Calculated properties

1. Ge2PtZr (Pmma): MACE-MPA-0 (machine-learned potential) unit cell volume (8 atoms) 141.8 Å³
2. Cs3InF6 (Fm-3m): r2SCAN meta-GGA unit cell volume (Z = 4) 920.8 Å³
3. Se2SnZn (R3m): SevenNet-l3i5+D3(BJ) (machine-learned potential) unit-cell volume (hexagonal axes) 321.6 Å³, number of atoms in the cell 12
4. Al5CuMg3 (P-3m1): r2SCAN meta-GGA cell volume V 313.6 Å³, number of atoms in the cell 18, volume per atom 17.42 Å³
5. AgNi2Sn6 (C2/m): DFT (PBEsol) cell volume V (18 atoms) 374.9 Å³
6. IrPt (I41/amd): SevenNet-0 (machine-learned potential) unit-cell volume (Z = 4) 121.6 Å³
7. Au2GaMg (Fm-3m): r2SCAN meta-GGA conventional cell volume 271.8 Å³, number of atoms in the cell 16
8. ordered TiSi0.75Ge0.25 (Cmmm): PET-MAD-S 1.6 (machine-learned potential) cell volume 237.6 Å³, number of atoms in the cell 16
9. BST50 (Pmm2): r2SCAN meta-GGA unit-cell volume 124.7 Å³, number of atoms in the cell 10, volume per atom 12.47 Å³
10. YCo2BGe (I4mm): DFT (PBEsol) cell volume V 130.8 Å³, number of formula units Z 2
11. dolomite-type B2BaO6Ti (R-3): MACE-MPA-0 (machine-learned potential) volume of the unit cell (hexagonal axes) 372.9 Å³, number of atoms in the cell 30, volume per atom 12.43 Å³
12. HgTe2Zr (R-3m): AM05 (remark: doubtful: it relaxed to a cell whose proportions differ from the given one's by over 8%) unit cell volume (hexagonal axes, 12 atoms) 336.5 Å³
13. B2 FeV: CHGNet 0.3.0 (machine-learned potential) cell volume V 24.04 Å³, number of atoms in the cell 2, volume per atom 12.02 Å³
14. body-centered tetragonal tin (I4/mmm): PET-OMat-S (machine-learned potential) unit cell volume 55.55 Å³, number of atoms in the cell 2
15. AuFePd6 (P4/mmm): r2SCAN meta-GGA volume of the unit cell (8 atoms) 119.7 Å³, volume per atom 14.96 Å³
16. alpha-gallium nitride: DFT-LDA unit cell volume (Z = 2) 44.36 Å³